1. Cmcm DyCl3(010) on R3m InGaZnO4(11-20): r2SCAN+rVV10 with HSE06 band edges (remark: 4f levels left out) VBO (film relative to the substrate) -1.55 eV, CBO (film relative to the substrate) 0.250 eV
2. BaSrMnCu$_2$As$_2$O$_2$ [I4mm]: r2SCAN (remark: has imaginary modes; without LO-TO splitting) highest-frequency Γ mode without LO–TO splitting 426 cm⁻¹
3. stannite Cu2ZnGeS4 [I-42m], B substituting for Ge, 1 in 4: PBEsol computed largest gap near E$_F$ 0.672 eV, computed HOMO-LUMO energy gap ΔE$_{HL}$ 0.000 eV; vs lab value: undoped Cu2ZnGeS4 (stannite, I-42m): band gap 2.25 eV (300 K, direct)
4. Sr2Pd4Sb3 [Cmce]: r2SCAN density of electronic states at ε$_F$ 0.34 per eV per atom
5. Sr$_3$CaMg$_2$ [P4/mmm]: r2SCAN density of electronic states at ε$_F$ 1.04 per eV per atom
6. C54-TiSi$_2$(010) contact on Si(001) with W_Ti at the interface, 1.35×10¹⁴ per cm²: r2SCAN (remark: an idealized interface; this method failed its lab check) electron Schottky barrier height 0.30 eV, p-type Schottky barrier height 0.48 eV
7. HfP2O6F2 [P-3m1]: r2SCAN+rVV10 pressure coefficient of the band gap dE_g/dP -33.6 meV/GPa, computed change in band gap per unit volumetric strain 0.59 eV, computed volume deformation potential of the minimum direct band gap 0.59 eV, B 17.6 GPa
8. Cs3Mo2Br9 [P63/mmc]: r2SCAN+U+rVV10 energy above the convex hull 0.0 meV per atom, density ρ 4.63 g/cm3
9. Lu$_2$Ta$_2$O$_7$ [Fd$\bar{3}$m]: r2SCAN σ$_{abs}$/V for a small spherical nanoparticle in water at λ = 400–700 nm 10 μm²/μm³, σ$_{abs}$/V for a small spherical nanoparticle in water at λ = 700–1350 nm 14 μm²/μm³
10. Ti$_3$ZrBi$_2$P$_2$ [P3m1], on the lattice of Hf3ZrBi2P2: PBEsol average DOS within approximately ±0.2 eV of the Fermi level 0.459 states/eV per atom, shear modulus (VRH average) 49.36 GPa, isotropic Young's modulus in the Voigt–Reuss–Hill (VRH) scheme 120.5 GPa, elastic constant C$_{11}$ 125.8 GPa, elastic constant C$_{12}$ 45.61 GPa, elastic constant C$_{13}$ 46.07 GPa
11. CoI2F2 [Cmmm]: r2SCAN+U+rVV10 computed band-gap energy (incl. SOC) 0.00 eV
12. NbVMn2 [P4/mmm]: r2SCAN cell volume per atom 14.4 Å3/atom
13. La$_2$ScSbO$_7$ [Imma]: r2SCAN elastic shear modulus 87.4 GPa, modulus of elasticity in tension 223 GPa, Poisson's ratio 0.28, density ρ 6.06 g/cm3, B 167 GPa, universal elastic anisotropy index 0.04
14. KGaSnSeS$_3$ [P1]: r2SCAN lowest Γ-point phonon frequency excluding acoustic modes (imaginary reported as negative) 61.32 cm⁻¹
15. YLiO$_2$ [P6$_3$/mmc]: r2SCAN electron band mass 0.53 m₀
16. Rb2GdIrO6 [Fm-3m]: r2SCAN V$_{zz}$(Rb) -0.24 ×10²¹ V/m², asymmetry parameter of the electric field gradient at Rb 0.00, Rb quadrupolar coupling constant C$_Q$ (absolute value) 0.778 MHz, highest nuclear quadrupole resonance frequency of rubidium 0.389 MHz, V$_{zz}$(Gd) -0.29 ×10²¹ V/m², asymmetry parameter of the electric field gradient at Gd 0.00
17. 2H-AgNiO$_2$ [P6$_3$/mmc]: r2SCAN+U density ρ 7.18 g/cm3
18. ZnO(10$\bar{1}$0) with an YAu overlayer: r2SCAN energy per unit interface area -3.77 J/m2
19. Li$_2$ZnCl$_2$Br$_2$ [Cmmm]: PBEsol lowest Γ-point phonon frequency excluding acoustic modes (imaginary reported as negative) 66.44 cm⁻¹, orientationally averaged electronic relative permittivity ε$_r$,∞ 3.646, direction-averaged n(0) 1.909
20. Rh$_5$Ag [Cmmm]: r2SCAN average DOS within approximately ±0.2 eV of the Fermi level 1.668 states/eV per atom, shear modulus (VRH average) 105.8 GPa, isotropic Young's modulus in the Voigt–Reuss–Hill (VRH) scheme 276.0 GPa, Poisson's ratio (Hill) 0.305, longitudinal sound velocity v$_l$ (polycrystalline) 5.586 km/s, polycrystalline shear wave velocity 2.960 km/s